r2SCAN run on MnFe6 (C2/m) (remark: not the ground state; doubtful: it relaxed to a cell whose proportions differ from the given one's by over 8%) finished: softest optical mode frequency at q = 0 (negative if unstable) = -40.03 cm^-1
r2SCAN+rVV10 run on CaPb2SnBr8 (P2/m) finished: V_zz(Ca) = -0.59 ×10²¹ V/m², EFG asymmetry parameter η at the Ca site = 0.69, absolute value of the nuclear quadrupole coupling constant of calcium = 0.586 MHz, highest Ca NQR frequency = 0.119 MHz, V_zz(Pb) = -4.33 ×10²¹ V/m², EFG asymmetry parameter η at the Pb site = 0.56
r2SCAN+rVV10 shifted to the HSE06 gap run on Rb3LaTm2S6 (C2/m) (remark: 4f levels left out) finished: direct absorption onset at α = 1 μm⁻¹ = 3.79 eV, theoretical blueshift of the absorption onset from the bandgap = 0.47 eV, direct absorption onset at α = 10 μm⁻¹ = 3.94 eV, α at 589 nm (direct transitions only) = 0.00 per μm, limiting efficiency of a 0.5-micrometre-thick solar cell based on the direct absorption spectrum = 0.3 %
r2SCAN run on Au7Zn2Al (C2/c) finished: plasma energy ħω_p = 5.98 eV, root-mean-square Fermi velocity = 9.19 ×10⁵ m/s, ρ_0 × λ = 13.5 ×10⁻¹⁶ Ω m², minimum plasma energy ħω_p = 5.72 eV, plasma frequency along the direction where it is highest = 6.47 eV, best-axis ρλ = 12.0 ×10⁻¹⁶ Ω m²
r2SCAN run on Hf2TiIn (P4/mmm) finished: 5d-projected electron count per Hf site in the occupied bands = 3.1, normalized first moment of the occupied Hf 5d projected density of states about E_F = -1.72 eV, 3d-projected electron count per Ti site in the occupied bands = 2.8, normalized first moment of the occupied Ti 3d projected density of states about E_F = -1.24 eV, 5s-projected electron count per In site in the occupied bands = 1.1, normalized first moment of the occupied In 5s projected density of states about E_F = -6.33 eV
r2SCAN+rVV10 run on BiIn2AlS6 (C2/c) finished: shear modulus G = 12.4 GPa, modulus of elasticity in tension = 33.4 GPa, lateral contraction ratio ν = 0.35, volumetric mass density = 4.37 g/cm^3, modulus of hydrostatic compression = 36.1 GPa, universal elastic anisotropy index = 2.6
r2SCAN+rVV10 run on KAl2SbO6 (C2/m) finished: E_f = -2.58 eV atom⁻¹
HSE06, on the structure from r2SCAN+rVV10 run on ordered MgSe0.75S0.25 (R3m) finished: high-frequency dielectric constant (HSE06) = 5.69
r2SCAN run on Hg2MoO3(SeO3) (Pbcm) finished: V_zz(Mo) = 4.48 ×10²¹ V/m², EFG asymmetry parameter η at the Mo site = 0.26, absolute value of the nuclear quadrupole coupling constant of molybdenum = 2.39 MHz, highest Mo NQR frequency = 0.706 MHz, V_zz(Se) = -34.9 ×10²¹ V/m², EFG asymmetry parameter η at the Se site = 0.06
r2SCAN+rVV10 run on Rb4Np3PuSe8 (R-3m) finished: absolute value of the spin moment μ_S at the Np site (SOC included) = 3.60 μ_B, absolute value of the spin moment μ_S at the Pu site (SOC included) = 4.72 μ_B, spin contribution to the total magnetic moment with SOC = 16.49 μB per formula unit
r2SCAN run on NaB(OH)4 (P212121) finished: largest electro-optic tensor element r_ij = 0.67 pm/V, (n³r)_max = 2.29 pm/V, highest n³r normalized by the relative permittivity in the field direction = 0.38 pm/V
r2SCAN+rVV10 run on ZrVTe4 (P2/m) finished: total magnetic moment per atom = 0.25 μ_B/atom
r2SCAN run on a-(Ta2O5)0.406(ZrO2)0.496(Bi2O3)0.098 (remark: a learned potential made the glass) finished: static relative permittivity ε_r = 21.707
r2SCAN shifted to the HSE06 gap run on AgSnGeO5 (C2/c) finished: n (λ = 589 nm, E at 5° to c) = 2.00, refractive index for 589 nm light polarised parallel to the b-axis = 2.65, 589 nm index of refraction with vibration direction approximately normal to (100) = 2.87
r2SCAN+rVV10 run on Sr2CaAsN (Imma) finished: conduction-band effective mass = 0.26 m0
r2SCAN+U run on NaCo2F6 (C2/m) finished: average Bader volume of Na = 8.5 Å^3, average Bader volume of Co = 8.1 Å^3, average Bader volume of F = 14.8 Å^3
r2SCAN run on Nb14WPd (Cmmm) finished: 11 component of the elastic stiffness tensor in Voigt notation = 275 GPa, 12 component of the elastic stiffness tensor in Voigt notation = 134 GPa, 13 component of the elastic stiffness tensor in Voigt notation = 149 GPa, 22 component of the elastic stiffness tensor in Voigt notation = 243 GPa, 23 component of the elastic stiffness tensor in Voigt notation = 170 GPa, 33 component of the elastic stiffness tensor in Voigt notation = 248 GPa
r2SCAN + spin-orbit coupling run on LaFeCoAs2 (I-4m2) finished: Fe orbital moment for magnetization along [1 −1 0] = 0.081 μ_B, Co orbital moment for magnetization along [1 −1 0] = 0.097 μ_B, Co orbital magnetic moment (spin quantization axis along c) = 0.078 μ_B
r2SCAN+rVV10 and r2SCAN run on In2Te3 (I41md) finished: maximum thickness-shear-mode (TSM) coupling coefficient k² = 1.2 %, maximum e_31,f = 0.12 C/m2, maximum harvesting FOM (e_31,f)²/(ε_0ε_r) = 0.21 GPa
r2SCAN run on Yb5O4(SeO3)2Cl3 (C2/m) finished: spacing between the uppermost valence band and the next one of like spin = 0.02 eV
r2SCAN run on NbAu2 (P6/mmm), at T = 300 K (remark: These force constants put the top of the spectrum at 198 cm⁻¹, where frozen waves give 189, so the fit is doubtful; metallic, and in good metals electrons carry most of the heat; the lattice part leaves out scattering by electrons, so may be too high) finished: Wiedemann-Franz electronic thermal conductivity κ_el at 300 K in PBEsol with spin-orbit coupling = 53 W m-1 K-1, κ_lat (a axis) = 5.6 W m-1 K-1, phonon thermal conductivity along b = 5.6 W m-1 K-1, c-axis phonon thermal conductivity k_ph = 24 W m-1 K-1
r2SCAN+rVV10 run on hexagonal ScB2(10-11)/cubic LaNi2(111) junction finished: shortest interfacial contact distance = 2.05 Å, work function of the film minus that of the substrate = 0.45 eV
r2SCAN+rVV10 with HSE06 band edges run on chalcopyrite InAlAs2 (I-42d), C on As's site, in the growth that favours it most finished: ΔE_f(q = 0) with the Fermi energy at the VBM = 2.53 eV, ΔE_f(q = -1) with the Fermi energy at the VBM = 2.57 eV
r2SCAN run on Mg2B (P-3m1) finished: theoretical E_g = 0.00 eV
r2SCAN+U shifted to the HSE06 gap run on YMoO4 (C2/c) finished: theoretical blueshift of the absorption onset from the bandgap = 1.42 eV, direct absorption onset at α = 10 μm⁻¹ = 4.07 eV, α at 589 nm (direct transitions only) = 0.28 per μm, limiting efficiency of a 0.5-micrometre-thick solar cell based on the direct absorption spectrum = 8.3 %
r2SCAN+U run on Ge7V3O20 (Cmmm) finished: theoretical direct gap E_g^dir = 1.22 eV, theoretical E_gap with SO coupling = 1.18 eV
r2SCAN run on TaNi2Zn (P4/mmm) finished: width of the hyperbolic region = 0.00 eV, average imaginary part of the interband relative permittivity (800–2500 nm) = 39
r2SCAN+rVV10 run on C13H11AgClN3 (P-1) finished: theoretical E_g = 2.43 eV
r2SCAN+rVV10 run on Tl2PdICl3 (Amm2) finished: electron DOS mass m_de = 0.93 m0, effective density of states for electrons at T = 300 K = 2.3e+19 cm⁻³, energy of the next conduction band above the lowest one = 2.73 eV, effective hole mass = 0.61 m0, hole density-of-states effective mass = 0.59 m0, VB effective density of states at 300 K = 1.1e+19 cm⁻³
r2SCAN run on Li4B2O5 (C2/c) finished: V/N = 8.8 Å3/atom
r2SCAN run on Na2PaMoO6 (C2/m) finished: absolute value of the spin moment μ_S at the Mo site (SOC included) = 0.46 μ_B
HSE06 run on InCrBr3 (P21/c) finished: theoretical E_g = 2.45 eV